Calculated properties

SrAu5 (P6/mmm) was studied in r²SCAN, where its ħω_p equals 6.2 eV, its root-mean-square Fermi velocity equals 0.97 ×10⁶ m/s, its Fermi-level density of states g(E$_{F}$) summed over spin equals 0.33 per eV per atom, its Eliashberg coupling constant λ equals 0.50, its transport electron-phonon coupling constant equals 0.50 and its phonon energy at 50% of the integrated transport EPC strength λ$_{tr}$ equals 5.4 meV.
CuZrSiP (P4/nmm, no. 129) was studied in r²SCAN, where its ħω_p equals 3.3 eV, its root-mean-square Fermi velocity equals 0.67 ×10⁶ m/s, its ħω_ln equals 29 meV, its α²F(ω)/ω-weighted RMS phonon energy equals 33 meV, its λ⟨(ħω)²⟩ equals 170 meV² and its energy below which phonons contribute 50% of the EPC constant λ equals 34 meV.
Within r²SCAN, YMgAl (P-62m) is found to have a plasma energy ħω_p along a of 1.4 eV and a c-axis plasma frequency of 2.4 eV.
Within r²SCAN, CuPd$_{3}$Y$_{4}$ (Pmm2, no. 25) is found to have a ħω_p of 4.1 eV, a root-mean-square Fermi velocity of 0.47 ×10⁶ m/s, a Fermi-level density of states g(E$_{F}$) summed over spin of 0.66 per eV per atom, an Eliashberg coupling constant λ of 0.31, a transport electron-phonon coupling constant of 0.32 and a phonon energy at 50% of the integrated transport EPC strength λ$_{tr}$ of 13 meV.
C15 Mo$_{2}$Zr (Fd$\bar{3}$m, no. 227) was studied in r²SCAN, where its ħω_p equals 5.1 eV, its root-mean-square Fermi velocity equals 0.60 ×10⁶ m/s, its ħω_ln equals 19 meV, its α²F(ω)/ω-weighted RMS phonon energy equals 21 meV, its λ⟨(ħω)²⟩ equals 130 meV² and its energy below which phonons contribute 50% of the EPC constant λ equals 21 meV.
Within r²SCAN, HfB$_{12}$ (Fm$\bar{3}$m, no. 225) is found to have a ħω_p of 6.7 eV, a root-mean-square Fermi velocity of 1.21 ×10⁶ m/s, a Fermi-level density of states g(E$_{F}$) summed over spin of 0.09 per eV per atom, an Eliashberg coupling constant λ of 0.99, a transport electron-phonon coupling constant of 1.23 and a phonon energy at 50% of the integrated transport EPC strength λ$_{tr}$ of 6.7 meV.
Within r²SCAN, In$_{2}$MgY$_{3}$ (Cmmm, no. 65) is found to have a ħω_p of 3.0 eV, a root-mean-square Fermi velocity of 0.41 ×10⁶ m/s, a Fermi-level density of states g(E$_{F}$) summed over spin of 0.57 per eV per atom, an Eliashberg coupling constant λ of 0.22, a transport electron-phonon coupling constant of 0.27 and a phonon energy at 50% of the integrated transport EPC strength λ$_{tr}$ of 12 meV.
Pd$_{4}$Y$_{2}$P$_{3}$ (I$\bar{4}$m2, no. 119) was studied in r²SCAN, where its plasma energy ħω_p along a equals 3.5 eV and its c-axis plasma frequency equals 0.88 eV.